cubic BAs (F-43m), (110) surface, ending in BAs over BAs
functional: r2SCAN
empty surface state depth below EC: 0.90 eV
azimuthally averaged tensile surface stress: 0.4 N/m

Be₂CaAs₂ (P3̄m1, no. 164), (101̄2) face, top layer As, then Be
functional: r2SCAN
empty surface state depth below EC: 0.20 eV
azimuthally averaged tensile surface stress: 0.4 N/m

trirutile zinc tantalate, (1 1 0) face, top layer 2 O, then O
functional: r2SCAN
empty surface state depth below EC: 0.26 eV
azimuthally averaged tensile surface stress: 0.5 N/m